First-principles data

crystal, space group, method, result
PtB, Cmcm, GGA-PBEsol, unit cell volume (Z = 4) 85.02 Å³
Al2NP, P-6m2, r2SCAN+D3(BJ), volume of the conventional unit cell (Z = 1) 65.10 Å³
GaN5Sc2Y2, R-3m, PET-OMat-S (machine-learned potential), "volume of the unit cell (hexagonal axes, Z = 3) 373.1 Å³; volume per atom 12.44 Å³"
Si8Ta3Ti5, Pmm2, GGA-PBE, volume of the unit cell (Z = 1) 242.2 Å³